DFT results

- Ag3Mn(PO4)2 (P-1): r²SCAN+U electrons per atom (filled shells, Ag 4d) 9.9, band centre from the valence band top (filled shells, Ag 4d) -2.22 eV, electrons per atom (filled shells, Mn 3d) 4.9, band centre from the valence band top (filled shells, Mn 3d) -3.97 eV, electrons per atom (filled shells, P 3p) 1.1, band centre from the valence band top (filled shells, P 3p) -6.20 eV
- NiSnO₃ (R3̄), at T = 300 K: r²SCAN+U lattice thermal conductivity (a) 14 W/(m K), lattice thermal conductivity (b) 14 W/(m K), lattice thermal conductivity (c) 15 W/(m K)